Simulation summary

cubic AgAsCaSr (F$\bar{4}$3m) was studied in GGA-PBEsol, where its Voigt–Reuss–Hill shear modulus equals 27.32 GPa, its Young's modulus (Voigt–Reuss–Hill average) equals 68.32 GPa, its elastic modulus C$_{11}$ equals 94.28 GPa, its elastic modulus C$_{12}$ equals 21.27 GPa, its elastic modulus C$_{44}$ equals 22.47 GPa and its ν$_{H}$ equals 0.250.
Within PET-OMAD-S (machine-learned potential), tetragonal ordered MgGe$_{0.5}$Si$_{0.5}$N$_{2}$ (I$\bar{4}$) is found to have a Voigt–Reuss–Hill shear modulus of 84.50 GPa, a Young's modulus (Voigt–Reuss–Hill average) of 215.9 GPa, an elastic modulus C$_{11}$ of 269.4 GPa, an elastic modulus C$_{12}$ of 95.62 GPa, an elastic modulus C$_{13}$ of 140.3 GPa and an elastic modulus C$_{33}$ of 179.2 GPa.
Be$_2$AgGaSe$_4$ (I-42m) was studied in MACE-MPA-0+D3(BJ) (machine-learned potential), where its Voigt–Reuss–Hill shear modulus equals 25.35 GPa, its Young's modulus (Voigt–Reuss–Hill average) equals 67.51 GPa, its elastic modulus C$_{11}$ equals 83.38 GPa, its elastic modulus C$_{12}$ equals 51.53 GPa, its elastic modulus C$_{13}$ equals 58.29 GPa and its elastic modulus C$_{33}$ equals 104.9 GPa.
Sn2PtS2Se4 (P3m1) was studied in rVV10, where its Voigt–Reuss–Hill shear modulus equals 20.43 GPa, its Young's modulus (Voigt–Reuss–Hill average) equals 52.67 GPa, its elastic modulus C$_{11}$ equals 118.3 GPa, its elastic modulus C$_{12}$ equals 38.89 GPa, its elastic modulus C$_{13}$ equals 24.94 GPa and its elastic modulus C$_{33}$ equals 34.80 GPa.
Within PET-OMAD-S (machine-learned potential), monoclinic Br$_{4}$Cl$_{2}$CsInZn (C2) is found to have a Voigt–Reuss–Hill shear modulus of 5.91 GPa, a Young's modulus (Voigt–Reuss–Hill average) of 15.79 GPa, a maximum zone-centre vibrational frequency of the computational cell of 239.8 1/cm, a CsZnInCl$_{6}$–CsZnInBr$_{6}$ mixing energy (P312 endmembers as reference) of 0.042 meV atom⁻¹, a ν$_{H}$ of 0.335 and a longitudinal acoustic velocity (polycrystalline average) of 2.502 km/s.
Within SevenNet-0 (machine-learned potential), tetragonal Cu$_{2}$MnNi (I4/mmm) is found to have a Voigt–Reuss–Hill shear modulus of 43.25 GPa, a Young's modulus (Voigt–Reuss–Hill average) of 116.7 GPa, an elastic modulus C$_{11}$ of 169.7 GPa, an elastic modulus C$_{12}$ of 128.4 GPa, an elastic modulus C$_{13}$ of 99.92 GPa and an elastic modulus C$_{33}$ of 165.5 GPa.
Within PET-OMAD-S (machine-learned potential), monoclinic Nb$_{5}$V (C2/m) is found to have a Voigt–Reuss–Hill shear modulus of 18.29 GPa, a Young's modulus (Voigt–Reuss–Hill average) of 52.69 GPa, a ν$_{H}$ of 0.441, a longitudinal acoustic velocity (polycrystalline average) of 4.513 km/s, a shear sound speed (polycrystalline) of 1.468 km/s and an elastic Debye temperature θ$_{D}$ of 194.2 K.
Mo15Ru (Pm-3m) was studied in PET-OMat-S (machine-learned potential), where its Voigt–Reuss–Hill shear modulus equals 107.2 GPa, its Young's modulus (Voigt–Reuss–Hill average) equals 280.9 GPa, its elastic modulus C$_{11}$ equals 417.7 GPa, its elastic modulus C$_{12}$ equals 160.3 GPa, its elastic modulus C$_{44}$ equals 94.89 GPa and its ν$_{H}$ equals 0.310.
tetragonal AgBHg$_{2}$Te$_{4}$ (I$\bar{4}$) was studied in PET-OMat-S (machine-learned potential), where its Voigt–Reuss–Hill shear modulus equals 16.03 GPa, its Young's modulus (Voigt–Reuss–Hill average) equals 42.66 GPa, its elastic modulus C$_{11}$ equals 56.46 GPa, its elastic modulus C$_{12}$ equals 33.88 GPa, its elastic modulus C$_{13}$ equals 35.71 GPa and its elastic modulus C$_{33}$ equals 54.91 GPa.